We ran DFT-r2SCAN on La4Ni in I4/m and found that its average Bader charge of La is 0.42 e and its average Bader charge of Ni is -1.67 e.
When SrNiCoF₆ (strontium nickel cobalt fluoride) in P3̄1c is calculated with r2SCAN+U, the average Bader volume of Sr is 17.6 Å^3, the average Bader volume of Ni is 8.8 Å^3, the average Bader volume of Co is 9.2 Å^3 and the average Bader volume of F is 15.2 Å^3.
When the Fe-Pt-Ni compound FePt₆Ni in P4/mmm is calculated with EAM (force field), the volume is 13.9 Å^3/atom.
We ran r2SCAN with HSE06 band edges on Oᵢ in Nb₂P₄O₁₅ in P2₁ (remark: further charges may be stable) and found that its zero-phonon line energy E_ZPL for capture of an electron by the defect with charge +1 is 3.10 eV, its Franck–Condon shift for electron capture at charge +1 is 1.52 eV, its ⟨ħω⟩ (e⁻ capture, initial q = +1) is 90 meV, its lower bound to the Huang-Rhys S factor for electron capture at a centre in charge state +1 is 16.9, its classical electron capture barrier ΔE_b (initial charge +1) is 0.41 eV and its luminescence peak if a centre of charge +1 captures an electron radiatively is 1.57 eV.
We ran DFT-r2SCAN on copper(I) phosphide in P6₃cm and found that its plasma frequency is 2.07 eV, its v_F,rms is 5.42 ×10⁵ m/s, its ρλ is 69.2 ×10⁻¹⁶ Ω m², its minimum plasma energy ħω_p is 2.03 eV, its Drude plasma energy (maximum over directions) is 2.14 eV and its ρλ along the most favorable axis is 66.7 ×10⁻¹⁶ Ω m².
When Ti_W (site 1 of 4) in W₄Ta₂CN₅ in P3m1 (x_Ti = 25%) is calculated with DFT-r2SCAN, the unit-cell edge length a is 2.908 Å, the c-axis lattice parameter is 17.02 Å, the average distance from the dopant site to its 6 nearest neighbors is 2.231 Å and the relative change in volume per atom is -0.215 %.
When EuCu₃Mn₄O₁₂ (europium copper manganese oxide) in Im3̄ is calculated with r2SCAN+U, the nearest-neighbour bond length d(Mn–O) is 1.92 Å, the nearest-neighbour bond length d(Cu–O) is 1.96 Å and the nearest-neighbour bond length d(Eu–O) is 2.55 Å.
When CdAg₂SiSe₄ in I4̄2m is calculated with SevenNet-l3i5+D3(BJ) (machine-learned potential), the volume is 25.4 Å^3/atom.
We ran DFT-r2SCAN on the (010) surface of Zn3Mo2O9 in P21/m (ending in half a plane of Zn over 2 O) and found that its outward relaxation of surface Zn atoms relative to the slab center is -0.49 Å.
We ran DFT-r2SCAN on EuBeH4 in Pnma and found that its nearest-neighbour bond length d(Be–H) is 1.43 Å and its nearest-neighbour bond length d(Eu–H) is 2.40 Å.
We ran DFT-r2SCAN on ZrSrTeO₆ in P3̄1c (for T = 600 K) and found that its lattice thermal conductivity is 2.6 W/(m K), its isotope-pure lattice thermal conductivity (LTC) is 2.6 W/(m K), its phonon thermal conductivity κ_ph in grains of size 100 nm is 2.2 W/(m K), its thermal diffusivity α (lattice only) is 1.0 mm²/s, its C_V per unit volume is 2.57 MJ/(m³ K) and its heat-capacity-weighted anharmonic linewidth (% of frequency) is 3.4.
When RbNa2AsS4 in I-42m is calculated with r2SCAN+rVV10, the pressure coefficient of the band gap dE_g/dP is -44.7 meV/GPa, the calculated dE_g/d ln V is 1.09 eV, the calculated change in the smallest direct energy gap per unit volumetric strain is 1.09 eV and the hydrostatic bulk modulus is 24.4 GPa.